r2SCAN+rVV10 run on LiCl (100)/ZnTe (110) finished: W_sep = 0.172 J/m^2, closest atomic contact across the interface = 3.29 Å, interface dipole potential = 0.0447 eV
r2SCAN+rVV10 run on ScSb (100)/CaH₂ (001) finished: closest atomic contact across the interface = 1.99 Å, interface dipole potential = 1.64 eV
r2SCAN+DMFT at 600 K with a fixed double counting run on Co₂PdAl₄ in I4/mmm, #139, double counting: fixed, kelvin: 600 finished: magnetic-ion PDOS normalized to the total DOS at the poorer DMFT gap edge (0 when the gap is absent or determined by a wide band) = 0.00 %
DFT-r2SCAN run on CoRh₂Pt₅ in Fmmm, #69 finished: DOS(EF) = 1.03 per eV per atom
r2SCAN+rVV10 shifted to the HSE06 gap run on K₂Bi₂SnSe₆ in P-31m, #162 finished: n(0) = 2.90, high-frequency dielectric constant = 8.39, n at 589 nm = 3.42, long-wavelength birefringence = 0.368, Δn at 589 nm = 0.731, optical absorption edge at 1 μm⁻¹ (direct transitions only) = 1.81 eV
DFT-r2SCAN run on MoRh₃Ga₂ in P4/mmm, #123 finished: Ga quadrupolar coupling constant CQ (absolute value) = 7.41 MHz, max. NQR freq. (Ga) = 3.71 MHz
r2SCAN+rVV10 with HSE06 band edges run on rhombohedral SbI3 in R-3, Sb vacancy (remark: further charges may be stable) finished: no-phonon line energy for electron trapping by the defect in charge state -2 = 1.80 eV, relaxation energy E_rel (electron capture, initial charge -2) = 0.76 eV, mean phonon energy ħω for electron capture at q = -2 = 14 meV, Huang–Rhys factor (lower bound) for electron capture in the -2 charge state = 56.0, classical electron capture barrier ΔEb (initial charge -2) = 0.35 eV, peak photon energy emitted if electron capture by the -2 charge state is radiative = 1.04 eV
r2SCAN+rVV10 run on C₈H₁₃NO₃S in P2₁, #4 finished: bulk modulus divided by modulus of rigidity = 1.69, vl = 3.96 km/s, vt = 2.28 km/s, mean sound speed = 2.53 km/s, ΘD = 373 K, minimum phonon thermal conductivity = 1.2 W/m-K
DFT-r2SCAN run on Au₅AlSn₂ in C2/m, #12 finished: CIELAB lightness L* = 90, CIELAB a* (+ red, − green) = 0.00, b* (CIELAB color) = 4, C*ab = 4
r2SCAN+rVV10 run on tetragonal YSi₂ (103)/MgF₂ (100) finished: closest atomic contact across the interface = 2.31 Å, interface dipole potential = -0.23 eV
r2SCAN + SOC run on In2S in P31m, electrons (remark: The undoped crystal's own electrons and holes change the coefficient by 10 μV/K or more up to 10²⁰ per cm³ at 300 K, up to 10²⁰ at 600 K and up to 10²¹ at 900 K, and the second set's often at heavier doping and lower temperature too. Those values, of which some even have their sign reversed, hang on the overlap, and on giving electrons and holes the same relaxation time. r2SCAN can close a real gap. HSE06 gives these bands no gap) finished: thermoelectric power (TEP) at 300 K with doping of 1e+18 per cubic centimetre = 53 μV K⁻¹, thermoelectric power (TEP) at 300 K with doping of 1e+19 per cubic centimetre = 53 μV K⁻¹, thermoelectric power (TEP) at 300 K with doping of 1e+20 per cubic centimetre = 44 μV K⁻¹, thermoelectric power (TEP) at 300 K with doping of 1e+21 per cubic centimetre = -40 μV K⁻¹
r2SCAN + SOC run on TiFe₃Ni₁₂ in P4/mmm, #123 finished: orbital moment of Ti for c-axis magnetisation = -0.004 μ_B, Ti orbital magnetic moment (spin quantization axis along a) = -0.005 μ_B
HSE06 + SOC run on InGaSb (75% In)/InAlSb (93.75% In) heterojunction, (001) orientation, at the in-plane lattice constant of In₀.₉₃₇₅Al₀.₀₆₂₅Sb (remark: a layer has next to no gap) finished: conduction band step from In₀.₇₅Ga₀.₂₅Sb to In₀.₉₃₇₅Al₀.₀₆₂₅Sb = 0.166 eV, valence band step from In₀.₉₃₇₅Al₀.₀₆₂₅Sb to In₀.₇₅Ga₀.₂₅Sb = 0.075 eV, calculated band gap Eg of In₀.₇₅Ga₀.₂₅Sb = -0.048 eV, calculated band gap Eg of In₀.₉₃₇₅Al₀.₀₆₂₅Sb = 0.193 eV
optB86b-vdW run on LiH₂SeI in P2₁, #4 finished: heat of formation = -0.47 eV per atom
DFT-HSE06 run on NaCa2ScBr8 in P2/m finished: calculated band-gap energy = 4.36 eV
r2SCAN+rVV10 run on TiAsSe₄ in C2/m, #12 finished: elastic constant C44 = 29.7 GPa, elastic constant C55 = 20.8 GPa, elastic constant C66 = 19.8 GPa, elastic constant C15 = -10.9 GPa, elastic constant C25 = -9.5 GPa, elastic constant C35 = -26.7 GPa